First-principles data

We ran r2SCAN+rVV10 on cesium bromide (110) (Pm-3m) with a tantalum(110) (Im-3m) overlayer and found that its shortest interatomic distance across the interface is 2.76 Å and its interface dipole potential is 2.63 eV.

When Cu2HgGeS4(001) (I-42m) with a PrCd(100) (Pm-3m) overlayer is calculated with r2SCAN+rVV10, the shortest interatomic distance across the interface is 2.85 Å and the interface dipole potential is -2.06 eV.

We ran r2SCAN+rVV10 on gallium oxide (100) (C2/m) with a BaNb7O9(001) (P4/mmm) overlayer and found that its shortest interatomic distance across the interface is 2.14 Å and its interface dipole potential is -1.01 eV.

When I4/mmm ZrH2(101) on P-4m2 Si3Ge(210) [diamond structure (310)] is calculated with r2SCAN+rVV10, the shortest interatomic distance across the interface is 2.21 Å and the interface dipole potential is -0.833 eV.

We ran r2SCAN+rVV10 on BaMg2Bi2(0001) (P-3m1) with a PtSn(10-10) (P6_3/mmc) overlayer and found that its shortest interatomic distance across the interface is 2.59 Å.

We ran r2SCAN+rVV10 on aluminum nitride (10-10) (P6_3mc) with a scandium monosilicide (001) (Cmcm) overlayer and found that its shortest interatomic distance across the interface is 1.80 Å and its interface dipole potential is 0.366 eV.

We ran r2SCAN+rVV10 on CaTa4O11(10-12) (P6_322) with a gallium(111) (Cmce) overlayer and found that its shortest interatomic distance across the interface is 1.92 Å.

When NaMgAs(101) (P4/nmm) with a VNi3(101) (I4/mmm) overlayer, coincidence cell 3 is calculated with r2SCAN+rVV10, the shortest interatomic distance across the interface is 2.43 Å and the interface dipole potential is 2.45 eV.

When Im-3m Cr(100) on P31c Si3N4(10-10) is calculated with r2SCAN+rVV10, the shortest interatomic distance across the interface is 2.08 Å and the interface dipole potential is -0.17 eV.

We ran r2SCAN+rVV10 on boron oxide (01-11) (P3_121) with a tantalum diboride (10-11) (P6/mmm) overlayer and found that its shortest interatomic distance across the interface is 1.59 Å and its interface dipole potential is 0.229 eV.

When AlGaAs2(112) (P-4m2) [zincblende (110)] with a copper tantalum sulfide (110) (P-43m) overlayer is calculated with r2SCAN+rVV10, the shortest interatomic distance across the interface is 2.31 Å.

When barium ditelluride (101) (I4/mcm) with a zirconium monogermanide (001) (Pnma) overlayer is calculated with r2SCAN+rVV10, the shortest interatomic distance across the interface is 2.66 Å and the interface dipole potential is -0.46 eV.

We ran r2SCAN+rVV10 on zinc germanium arsenide (100) (I-42d) with a gallium phosphide (100) (F-43m) overlayer, coincidence cell 3 and found that its shortest interatomic distance across the interface is 2.32 Å.

We ran r2SCAN+rVV10 on KHoS2(0001) (R-3m) with a dihafnium sulfide (0001) (P6_3/mmc) overlayer, coincidence cell 3 and found that its shortest interatomic distance across the interface is 3.00 Å and its interface dipole potential is 3.90 eV.

When zinc silicon arsenide (100) (I-42d) with a barium titanate (100) (Amm2) overlayer, coincidence cell 3 is calculated with r2SCAN+rVV10, the shortest interatomic distance across the interface is 3.36 Å.

We ran r2SCAN+rVV10 on copper tantalum selenide (110) (P-43m) with a tantalum disilicide (10-10) (P6_422) overlayer and found that its shortest interatomic distance across the interface is 2.33 Å and its interface dipole potential is -1.11 eV.